According to r²SCAN, CuCNSe [P63mc] has a formation energy from the elements of 0.2 eV per atom.
According to r2SCAN+rVV10 shifted to the HSE06 gap, Rb3Y2SbTe6 [C2/m] has a calculated onset–gap separation (E_onset − E_gap) of 0.13 eV, a threshold energy for direct absorption of 10 per micrometer of 2.59 eV, a direct optical absorption coefficient α at λ = 589 nm of 0.00 per μm and a η_max of an ideal 0.5 μm thick solar cell (direct transitions only) of 10.3 %.
At the PBEsol+DMFT at 600 K with a fixed double counting level, Mn4Al11 [P-1] (double counting: fixed, bands: pbesol, kelvin: 600) shows a minimum of the magnetic-ion character at the VBM and at the CBM (DMFT, 0 if gapless or if the gap is set by a wide band) of 0.00 %.
At the r2SCAN+rVV10 level, 1T-niobium(IV) selenide shows a net magnetization of 0.0 Bohr magnetons per atom.
At the PBEsol+U level, LaMoO4 [C2/c] shows a frequency of the strongest IR mode of 611 1/cm, an IR intensity of the most intense mode of 1830 km/mol, a sum of infrared (IR) band intensities of 7639 km/mol and an ωLO,max of 795 1/cm.
According to SG4, Cu2TlBSe4 [I-4] has a lowest optical-branch frequency at the BZ center (negative for an imaginary mode) of 47.27 1/cm.
At the r²SCAN level, AgAu5Si [P4/mmm] shows an Au–Si nearest-neighbor distance of 2.55 Å, a shortest Au–Au bond length of 2.93 Å and an Ag–Au nearest-neighbor distance of 2.94 Å.
According to r2SCAN+rVV10, La2AsTe [P4/mmm] has a DOS(EF) (with SOC) of 0.38 per eV per atom.
According to PBE+U, Co2IrMoO8 [C2/m] has a maximum local spin moment of 2.750 μ_B.
According to HSE, AmVO4 [Fddd] has a calculated bandgap energy of 3.1 eV.
At the r²SCAN level, NiAuSe4 [P2/m] shows a Vzz at the Ni nucleus of -1.12 ×10²¹ V/m², a Ni-site field-gradient asymmetry parameter of 0.85, a Ni quadrupolar coupling magnitude of 4.39 MHz and a highest nuclear quadrupole resonance frequency of nickel of 2.45 MHz.
At the r²SCAN level, CsC8 [P6/mmm] shows a ρa(300 K) of 8.6 uOhm cm and a resistivity parallel to c at 300 K of 250 uOhm cm.